First-principles data

At the r2SCAN meta-GGA level, tetragonal Ni3Ga2Al intermetallic in P4/mmm shows an interband imaginary permittivity ε″ at 0.5 eV of 8.5, an interband imaginary permittivity ε″ at 0.75 eV of 2.7, an interband imaginary permittivity ε″ at 1 eV of 2.0, an interband imaginary permittivity ε″ at 1.25 eV of 3.8, an interband imaginary permittivity ε″ at 1.5 eV of 4.6 and an interband imaginary permittivity ε″ at 2 eV of 7.7.

At the r2SCAN meta-GGA level, monoclinic Bi2Sc6SbS3 in C2/m (under uniaxial strain of -1.6% in the [010] direction) shows a volume per atom of 21.6 Å^3/atom.